DFT results

Within MACE-MPA-0 (machine-learned potential), Bi1 K1 La1 (I4/mmm) is found to have a cell volume V (Z = 4) of 482.0 Å³ and a volume per atom of 40.17 Å³.
Within LAK, Be1 Cd3 Se4 (P-43m) is found to have a unit cell volume (Z = 1) of 213.8 Å³.
Within optB88-vdW, Ni1 Te2 (Pnnm) is found to have a volume of the unit cell (Z = 2) of 144.2 Å³.
Within r2SCAN, Au2GaSi2 (P-3m1) is found to have a unit cell volume of 105.2 Å³, a number of atoms in the cell of 5 and a volume per atom of 21.03 Å³.